Li₁₂Si₃B₂ [R-3m, No. 166]; PBE; unit cell volume (hexagonal axes, Z = 3) 690.0 Å³
In2O(PO4) [P-1]; r2SCAN; unit cell volume (Z = 2) 200.8 Å³
Ca₃Nb₂O₈ [C2/m, No. 12]; PET-OMat-S+D3(BJ) (machine-learned potential); unit cell volume (Z = 2) 383.3 Å³
WRu [Cmmm, No. 65]; LDA; unit cell volume (8 atoms) 114.2 Å³
AlAsO₄ [I-4, No. 82]; PET-OMat-S (machine-learned potential); unit cell volume 204.5 Å³; number of atoms in the cell 12
MgIn₂Sn [P4/mmm, No. 123]; r2SCAN; unit cell volume (4 atoms) 98.84 Å³
delta-TaN [Fm-3m]; PBE; unit cell volume (Z = 4) 86.09 Å³; volume per atom 10.76 Å³
PaPt₂In [P2₁/m, No. 11]; r2SCAN; unit cell volume (Z = 2) 165.4 Å³